TiTl3OBr5 (P1) by r²SCAN+rVV10 -> ρ 6.18 g/cm^3, cohesive energy per atom 3.60 eV/atom
AlKSi (P4/nmm) by r2SCAN -> ρ 2.10 g/cm^3, ΔE vs. competing phases -60 meV atom⁻¹, cohesive energy per atom 3.19 eV/atom, D(E_F) 0.15 per eV per atom
Sn2Hf5Se12 (C2/m) by r²SCAN+rVV10 -> ρ 6.54 g/cm^3, ΔE vs. competing phases 30 meV atom⁻¹, cohesive energy per atom 5.12 eV/atom
CuSe (P-6m2) by r²SCAN+rVV10 -> ρ 6.04 g/cm^3, cohesive energy per atom 3.58 eV/atom, D(E_F) 0.28 per eV per atom; vs experiment: CuSe (P63/mmc): cohesive energy = 603 kJ/mol (heats of formation); CuSe (klockmannite (α), P63/mmc): density = 5.99 g/cm³
Hf2CS MAX phase by r2SCAN -> ρ 11.22 g/cm^3, ΔE vs. competing phases -46 meV atom⁻¹, D(E_F) 0.14 per eV per atom
spinel CdIn2O4 (Fd-3m) by PBE -> ρ 6.67 g/cm^3, ΔE vs. competing phases -34 meV atom⁻¹, cohesive energy per atom 3.99 eV/atom; vs experiment: density = 6.92 g/cm³ (spinel, powder)
lanthanum yttrium oxide (R-3c) by r2SCAN -> ρ 5.931 g/cm^3, ⟨d_NN⟩ 2.259 Å, a-axis length 6.052 Å, unit-cell parameter c 14.61 Å, avg. NN distance at the Y site (6 neighbors) 2.246 Å
Cs3YF6 (R-3) by r2SCAN -> ρ 3.83 g/cm^3, cohesive energy per atom 4.69 eV/atom
RbAuS3 (C2/c) by r²SCAN+rVV10 -> ρ 4.79 g/cm^3, ΔE vs. competing phases 42 meV atom⁻¹, cohesive energy per atom 3.30 eV/atom
AlCu2BS4 (P222_1), nonmagnetic calculation by r²SCAN+rVV10 -> ρ 3.80 g/cm^3, cohesive energy per atom 4.52 eV/atom
LiRbSi2O5 (P2_1) by r2SCAN -> ρ 3.11 g/cm^3, ΔE vs. competing phases -20 meV atom⁻¹, cohesive energy per atom 5.68 eV/atom
SnNa2GeF6 (Pm) by rev-vdW-DF2 -> ρ 3.56 g/cm^3, ΔE vs. competing phases 46 meV atom⁻¹
NiYSi3 (Cmmm) by r2SCAN -> ρ 4.74 g/cm^3, ΔE vs. competing phases -12 meV atom⁻¹, cohesive energy per atom 5.26 eV/atom, D(E_F) 0.24 per eV per atom
ThRb2Cl6 (Fm-3m) by r²SCAN+rVV10 -> ρ 3.60 g/cm^3, cohesive energy per atom 4.25 eV/atom
anti-ReO3 copper nitride by r2SCAN -> ρ 6.26 g/cm^3, ΔE vs. competing phases 242 meV atom⁻¹, cohesive energy per atom 3.88 eV/atom; vs experiment: density = 5.84 g/cm³ (298 K)
fluorite cadmium fluoride (Fm-3m), biaxial ε_∥ = -0.8%, (001) plane by PBEsol -> ρ 6.431 g/cm^3, ⟨d_NN⟩ 2.328 Å, shortest Cd nearest-neighbour distance 2.328 Å, largest Cd–ligand distance in the first coordination shell 2.328 Å, strain along the (001) plane normal 0.647 %; vs experiment: unstrained CdF2 (Fm-3m): density = 6.33 g/cm³ (298 K)
lithium metathiogermanate (C2/m) by r2SCAN -> ρ 2.43 g/cm^3, cohesive energy per atom 3.63 eV/atom
ZrGeTe (P4/nmm) by r²SCAN+rVV10 -> ρ 7.07 g/cm^3, ΔE vs. competing phases -59 meV atom⁻¹, cohesive energy per atom 5.10 eV/atom, D(E_F) 0.177 per eV per atom; vs experiment: density = 7.66 g/cm³ (tetragonal, X-ray density)
manganese(III) sulfate (P2_1/c) by r²SCAN+U -> ρ 3.22 g/cm^3; vs experiment: Mn2(SO4)3 (phase not stated): density = 3.24 g/cm³ (288 K)
Rb2NaOsO6 (Imm2) by r2SCAN -> ρ 5.18 g/cm^3, cohesive energy per atom 4.19 eV/atom
BeSiP2 (P-4m2) by PBE -> ρ 2.45 g/cm^3, cohesive energy per atom 4.20 eV/atom
rock salt strontium telluride (Fm-3m), uniaxial [001] strain of -1% by PBEsol -> ρ 4.979 g/cm^3, ⟨d_NN⟩ 3.274 Å, shortest Sr nearest-neighbour distance 3.274 Å, largest Sr–ligand distance in the first coordination shell 3.311 Å, average Poisson strain 0.108 %; vs experiment: unstrained SrTe (rock-salt, Fm-3m): density = 4.83 g/cm³
CuPN2 (P4_1), nonmagnetic calculation by PBE -> ρ 4.56 g/cm^3, cohesive energy per atom 4.40 eV/atom
GaCuCl4 (P-42c) by r²SCAN+rVV10 -> ρ 3.23 g/cm^3, ΔE vs. competing phases -34 meV atom⁻¹, cohesive energy per atom 3.22 eV/atom
BeV (P4/mmm) by r2SCAN -> ρ 4.63 g/cm^3, cohesive energy per atom 4.23 eV/atom, D(E_F) 0.824 per eV per atom
HfMoWC2 (R3m) by r2SCAN -> ρ 12.67 g/cm^3, ⟨d_NN⟩ 2.153 Å, a-axis length 3.155 Å, unit-cell parameter c 21.99 Å, avg. NN distance at the Mo site (6 neighbors) 2.232 Å
KVAs (P4/nmm) by r2SCAN -> ρ 3.65 g/cm^3, cohesive energy per atom 3.32 eV/atom, D(E_F) 0.28 per eV per atom
CrRb2O3 (Pbcn) by r²SCAN+U -> ρ 4.40 g/cm^3, ΔE vs. competing phases 12 meV atom⁻¹
Y3SiTe6 (P2/m) by r²SCAN+rVV10 -> ρ 5.19 g/cm^3, ΔE vs. competing phases 7 meV atom⁻¹, cohesive energy per atom 4.57 eV/atom
Ruddlesden–Popper Ti3La2K2O10 by PBE -> ρ 4.78 g/cm^3, ΔE vs. competing phases -1 meV atom⁻¹, cohesive energy per atom 6.39 eV/atom
Ti2LaKO6 (P4/mmm) by r²SCAN+rVV10 -> ρ 5.19 g/cm^3, ΔE vs. competing phases -31 meV atom⁻¹, cohesive energy per atom 6.63 eV/atom
SrLu2O7B2 (Pnma) by r2SCAN -> ρ 5.80 g/cm^3, ΔE vs. competing phases 80 meV atom⁻¹, cohesive energy per atom 6.82 eV/atom